Computed values

## Ta2SnSe4 (Imm2, #44)
SOGGA results
unit-cell volume: 314.4 Å³
number of formula units Z: 2

## murdochite-type Ni6MnO8
r2SCAN+U+rVV10 results
unit-cell volume: 573.0 Å³
number of formula units Z: 4
volume per atom: 9.550 Å³

## zinc-blende AlP (F-43m, #216)
TPSS results
unit-cell volume: 165.6 Å³
number of formula units Z: 4

## HgZnTe2 (P3m1)
PBEsol results
unit-cell volume (4 atoms): 124.8 Å³

## Sr2MgRh4As3 (P-4m2, #115)
r2SCAN results
unit-cell volume (10 atoms): 187.2 Å³

## half-Heusler LiGaSi
PBEsol results
unit-cell volume (12 atoms): 201.4 Å³

## Sc4GaSnO (Cmcm, #63)
r2SCAN results
unit-cell volume (Z = 4): 544.0 Å³

## AuNbS3 (P21/m, #11)
rVV10 results
unit-cell volume: 219.9 Å³
number of formula units Z: 2

## CrCoAs (P-62m, #189)
SevenNet-0 (machine-learned potential) results
remark: not the ground state
unit-cell volume (Z = 3): 117.4 Å³

## Tl3Y2BiS6 (C2/m)
r2SCAN+rVV10 results
unit-cell volume (Z = 2): 626.9 Å³
volume per atom: 26.12 Å³

## SiSTe (R-3m, #166)
rev-vdW-DF2 results
unit-cell volume (hexagonal axes): 412.5 Å³
number of atoms in the cell: 18

## ordered AlSb0.5As0.5 (P3m1, #156)
PET-MAD-S 1.6 (machine-learned potential) results
unit-cell volume: 104.8 Å³
number of atoms in the cell: 4

## Mn4NCl5 (C2/c, #15)
r2SCAN+U results
unit-cell volume: 787.6 Å³
number of atoms in the cell: 40
volume per atom: 19.69 Å³

## K2Ge2Se5 (P21/m, #11)
PET-OMat-S (machine-learned potential) results
remark: doubtful
unit-cell volume (36 atoms): 1261 Å³
volume per atom: 35.03 Å³

## YbMg2Sb2 (P-3m1)
PET-OMat-S (machine-learned potential) results
remark: doubtful: it relaxed to a cell whose proportions differ from the given one's by over 8%
unit-cell volume (5 atoms): 134.7 Å³
volume per atom: 26.94 Å³

## Ta2Mo (P4/mmm, #123)
MACE-MPA-0 (machine-learned potential) results
unit-cell volume: 104.1 Å³
number of formula units Z: 2